Computed values

Task: estimate the MACE-MPA-0 (machine-learned potential) result for MoSi₄Ti₃ in Cmc2₁.
Answer: unit cell volume (Z = 4) 463.6 Å³

Q: What does MEAM (force field) give for Fe5CoNi4 in P4/mmm?
A: The unit-cell volume (Z = 1) is 114.8 Å³.

Task: estimate the SOGGA11 result for BaGe₃Pt in I4mm.
Answer: cell volume (10 atoms) 219.1 Å³ and volume per atom 21.91 Å³

Q: What does MACE-MPA-0 (machine-learned potential) give for LaYSc2O6 in I-42m?
A: The cell volume (Z = 2) is 260.5 Å³ and the volume per atom is 13.02 Å³.

Task: estimate the r2SCAN result for N₃Na in R3̄m.
Answer: unit cell volume (hexagonal axes, Z = 3) 170.9 Å³ and volume per atom 14.24 Å³

Q: What does r2SCAN give for Mg₃PdPt₂ in P4/mmm?
A: The unit-cell volume (Z = 1) is 93.06 Å³.

Task: estimate the r2SCAN result for alpha-cristobalite O₂Si.
Answer: unit cell volume (Z = 4) 171.5 Å³

Task: estimate the LDA result for HfSe₂Te₂Zr in Pm.
Answer: cell volume 155.1 Å³ and number of formula units Z 1

Q: What does PET-MAD-S 1.6 (machine-learned potential) give for GaV₅ in Cmmm?
A: The cell volume V is 161.8 Å³ and the number of formula units Z is 2.

Task: estimate the r2SCAN result for BaSn2P2 in R-3m.
Answer: volume of the conventional unit cell (hexagonal axes) 418.1 Å³, number of atoms in the cell 15 and volume per atom 27.87 Å³

Q: What does r2SCAN give for Ge₉Sb₃Ti₂₀ in Pm?
A: The cell volume V is 535.4 Å³ and the number of atoms in the cell is 32.

Task: estimate the r²SCAN+rVV10 result for CdAu2SnSe4 in I-42m.
Answer: conventional cell volume (Z = 2) 434.9 Å³ and volume per atom 27.18 Å³

Q: What does MACE-MPA-0 (machine-learned potential) give for CdS₄W in I4₁/a?
A: The cell volume V (24 atoms) is 780.2 Å³.

Q: What does HSE06 give for CuS₂Y in P4̄2₁m?
A: The unit cell volume (8 atoms) is 164.9 Å³.

Task: estimate the PBE result for Bi₃Zr₅ in C2/c.
Answer: conventional cell volume (32 atoms) 768.0 Å³

Q: What does r2SCAN give for Co₂GeMn₄Si in P4̄m2 (remark: doubtful)?
A: The unit cell volume is 93.42 Å³, the number of formula units Z is 1 and the volume per atom is 11.68 Å³.